Simulation summary

Within r²SCAN+rVV10 shifted to the HSE06 gap, trigonal MgBaSbH in P3m1 is found to have a static refractive index n(0) of 2.80, an electronic dielectric constant of 7.82, a refractive index n (λ = 589 nm) of 3.23, a birefringence in the long-wavelength limit of 0.147, a birefringence at 589 nm of 0.218 and a direct-transition absorption onset at α = 1 × 10⁴ cm⁻¹ of 2.75 eV.
Within r²SCAN shifted to the HSE06 gap, hexagonal In6Sr2BaO12 in P-6 is found to have a static refractive index n(0) of 1.99, an electronic dielectric constant of 3.97, a refractive index n (λ = 589 nm) of 2.04, a birefringence in the long-wavelength limit of 0.027, a birefringence at 589 nm of 0.026 and an Abbe number of 28.
monoclinic ScCuSeS in C2/m was studied in r²SCAN shifted to the HSE06 gap, where its static refractive index n(0) equals 2.96, its electronic dielectric constant equals 8.74, its refractive index n (λ = 589 nm) equals 3.59, its birefringence in the long-wavelength limit equals 0.099, its birefringence at 589 nm equals 0.254 and its direct-transition absorption onset at α = 1 × 10⁴ cm⁻¹ equals 2.14 eV.
Within r²SCAN shifted to the HSE06 gap, triclinic K2AsHF6 in P1 is found to have a static refractive index n(0) of 1.43, an electronic dielectric constant of 2.04, a refractive index n (λ = 589 nm) of 1.44, a birefringence in the long-wavelength limit of 0.059, a birefringence at 589 nm of 0.063 and an Abbe number of 55.
monoclinic Ag2CeRb2S4 in C2/m was studied in r²SCAN+rVV10 shifted to the HSE06 gap, where its static refractive index n(0) equals 2.39, its electronic dielectric constant equals 5.73, its refractive index n (λ = 589 nm) equals 2.84, its birefringence in the long-wavelength limit equals 0.324, its birefringence at 589 nm equals 0.808 and its direct-transition absorption onset at α = 1 × 10⁴ cm⁻¹ equals 1.70 eV.
Within r²SCAN shifted to the HSE06 gap, monoclinic Zn2Ca2P3 in C2/m is found to have a static refractive index n(0) of 3.11, an electronic dielectric constant of 9.64, a refractive index n (λ = 589 nm) of 3.61, a birefringence in the long-wavelength limit of 0.145, a birefringence at 589 nm of 0.623 and a direct-transition absorption onset at α = 1 × 10⁴ cm⁻¹ of 1.69 eV.
Within r²SCAN shifted to the HSE06 gap, monoclinic Pb3Sr2O8 in C2/m is found to have a static refractive index n(0) of 2.03, an electronic dielectric constant of 4.14, a refractive index n (λ = 589 nm) of 2.13, a birefringence in the long-wavelength limit of 0.058, a birefringence at 589 nm of 0.052 and a direct-transition absorption onset at α = 1 × 10⁴ cm⁻¹ of 2.83 eV.
monoclinic AgYTe2 in P21/c was studied in r²SCAN+rVV10 shifted to the HSE06 gap, where its static refractive index n(0) equals 3.08, its electronic dielectric constant equals 9.46, its refractive index n (λ = 589 nm) equals 3.82, its birefringence in the long-wavelength limit equals 0.096, its birefringence at 589 nm equals 0.463 and its direct-transition absorption onset at α = 1 × 10⁴ cm⁻¹ equals 1.36 eV.
monoclinic FeMgGe2O6 in C2/c was studied in r²SCAN+U shifted to the HSE06 gap, where its static refractive index n(0) equals 1.86, its electronic dielectric constant equals 3.46, its refractive index n (λ = 589 nm) equals 1.90, its birefringence in the long-wavelength limit equals 0.034, its birefringence at 589 nm equals 0.041 and its direct-transition absorption onset at α = 1 × 10⁴ cm⁻¹ equals 3.55 eV.
Within r²SCAN+rVV10 shifted to the HSE06 gap, orthorhombic PtBr2Cl2 in Cmmm is found to have a static refractive index n(0) of 2.73, an electronic dielectric constant of 7.47, a refractive index n (λ = 589 nm) of 3.76, a birefringence in the long-wavelength limit of 0.383, a birefringence at 589 nm of 1.075 and a direct-transition absorption onset at α = 1 × 10⁴ cm⁻¹ of 1.93 eV. Experimentally, PtBr2Cl2 (phase not stated) has a refractive index of 2.07 (single crystal, at 589 nm, only one index listed).
Within r²SCAN+U shifted to the HSE06 gap, monoclinic barium chromate(V) (Ba3Cr2O8) in Cc is found to have a static refractive index n(0) of 2.01, an electronic dielectric constant of 4.04, a refractive index n (λ = 589 nm) of 2.17, a birefringence in the long-wavelength limit of 0.034, a birefringence at 589 nm of 0.052 and a direct-transition absorption onset at α = 1 × 10⁴ cm⁻¹ of 2.31 eV.
trigonal GaAgP2Se6 in P-31c was studied in r²SCAN+rVV10 shifted to the HSE06 gap, where its static refractive index n(0) equals 2.92, its electronic dielectric constant equals 8.51, its refractive index n (λ = 589 nm) equals 3.39, its birefringence in the long-wavelength limit equals 0.517, its birefringence at 589 nm equals 0.844 and its direct-transition absorption onset at α = 1 × 10⁴ cm⁻¹ equals 1.78 eV.
Within r²SCAN shifted to the HSE06 gap, NaTlTiO3 in C2/c is found to have a static refractive index n(0) of 2.16, an electronic dielectric constant of 4.68, a refractive index n (λ = 589 nm) of 2.25, a birefringence in the long-wavelength limit of 0.099, a birefringence at 589 nm of 0.111 and an Abbe number of 19.
rhombohedral VHgF6 in R-3 was studied in r²SCAN shifted to the HSE06 gap, where its static refractive index n(0) equals 1.67, its electronic dielectric constant equals 2.79, its refractive index n (λ = 589 nm) equals 1.70, its birefringence in the long-wavelength limit equals 0.057, its birefringence at 589 nm equals 0.062 and its Abbe number equals 24.
Within r²SCAN+rVV10 shifted to the HSE06 gap, cubic SrK6I8 in Fm-3m is found to have a static refractive index n(0) of 1.73, an electronic dielectric constant of 2.98, a refractive index n (λ = 589 nm) of 1.77, an Abbe number of 27, a direct-transition absorption onset at α = 1 × 10⁴ cm⁻¹ of 5.14 eV and a computed offset of the absorption onset above the band gap of 0.01 eV.